We ran r2SCAN+U+rVV10 on hexagonal Cl9Rb3W2 in P63/mmc (evaluated at temperature T = 300 K) and found that its median mean free path of heat-carrying phonons is 6.9 nm, its median group velocity of heat-carrying phonons is 1.5 km/s and its median phonon scattering time for heat-carrying modes is 4.4 ps.
When NbAu5 in Cmmm (+2% biaxial strain in the (001) plane) is calculated with DFT-LDA, the DOS within ~0.2 eV of E_F is 0.840 states/eV per atom.
We ran r2SCAN meta-GGA on orthorhombic BaSiSr in Pnma and found that its average volume of barium atoms by Bader partitioning is 31.8 Å3, its average volume of strontium atoms by Bader partitioning is 24.7 Å3 and its average volume of silicon atoms by Bader partitioning is 52.5 Å3.
When holes in wolframite-type GaO4Ta in P2/c is calculated with r2SCAN+SOC, the S at carrier concentration 1e+18 cm⁻³ and T = 900 K is 883 μV/K, the S at carrier concentration 1e+19 cm⁻³ and T = 900 K is 685 μV/K, the S at carrier concentration 1e+20 cm⁻³ and T = 900 K is 487 μV/K and the S at carrier concentration 1e+21 cm⁻³ and T = 900 K is 289 μV/K.
When hexagonal As2CoHf3Zr3 in P-62m is calculated with r2SCAN meta-GGA, the interband ε_2 at 0.5 eV is 54, the interband ε_2 at 0.75 eV is 34, the interband ε_2 at 1 eV is 24, the interband ε_2 at 1.25 eV is 28, the interband ε_2 at 1.5 eV is 30 and the interband ε_2 at 2 eV is 20.
We ran r2SCAN+rVV10 on triclinic C14H20CuN10O8 in P-1 and found that its V/N is 9.1 Å3/atom.
When ZnSe/GaAs0.9375P0.0625, pseudomorphic on Ge(110) is calculated with HSE06+SOC (remark: this method failed a lab check: barrier for electrons), the conduction band step from ZnSe to GaAs0.9375P0.0625 is -0.040 eV.
We ran DFT (PBEsol) on rhombohedral AlAs4BGa2 in R3m and found that its enthalpy of formation is -0.12 eV per atom.
When rhombohedral MoOSe9Ta4 in R3m is calculated with r2SCAN+rVV10, the tantalum 5d occupation number per atom is 3.4, the E_F-referenced center of mass of the occupied Ta 5d partial DOS is -2.89 eV, the molybdenum 4d occupation number per atom is 4.9, the E_F-referenced center of mass of the occupied Mo 4d partial DOS is -2.77 eV, the oxygen 2p occupation number per atom is 4.8 and the E_F-referenced center of mass of the occupied O 2p partial DOS is -5.47 eV.
We ran r2SCAN meta-GGA on tetragonal Ca2MgPd4Sb3 in P-4m2 and found that its N(E_F) is 0.42 per eV per atom.
When orthorhombic CrGa2O8Sb in Cmmm is calculated with r2SCAN+U, the vibrational free energy F_vib at T = 50 K is 75 meV/atom, the vibrational free energy F_vib at T = 100 K is 74 meV/atom, the vibrational free energy F_vib at T = 200 K is 67 meV/atom, the vibrational free energy F_vib at T = 298 K is 54 meV/atom, the vibrational free energy F_vib at T = 600 K is -21 meV/atom and the vibrational free energy F_vib at T = 1000 K is -175 meV/atom.
We ran r2SCAN+rVV10 on trigonal ordered Rb0.5K0.5SnBi in P3m1 and found that its electric field gradient V_zz at Rb is -2.47 ×10²¹ V/m², its rubidium electric field gradient (EFG) asymmetry parameter is 0.00, its Rb NQCC (absolute value) is 7.96 MHz, its frequency of the uppermost Rb NQR line is 3.98 MHz, its electric field gradient V_zz at K is -0.52 ×10²¹ V/m² and its potassium electric field gradient (EFG) asymmetry parameter is 0.00.